DFT results

Compound	Space group	Functional	Remark	Formation energy referenced to the Pmmm phases of ZrAuGaSn and ZrCuGaSn [meV atom⁻¹]
Au2CuGa3Sn3Zr3	P-1	optB88-vdW	doubtful: it includes the strain energy of another functional's geometry	3.086